Computed values

- Ge1 Mg4 S3 Se2 (No. 8): TASK hole eff. mass (directional harmonic avg.) 0.175 m_0
- Al1 Nb2 Ta3 (No. 65): r2SCAN CIELAB lightness 82, a* (CIELAB colour) -1, color parameter b* 6, C* (CIELAB color) 6
- Ag1 Se2 Te1 (No. 123): r2SCAN+rVV10 width of the photon-energy range with hyperbolic dispersion 0.00 eV, average interband ε₂ between 800 and 2500 nm 62
- Ca3Ag2Zn (Cmmm): PET-MAD-S 1.6 (machine-learned potential) min. optical phonon freq. at Γ (imag. as negative) 40.93 1/cm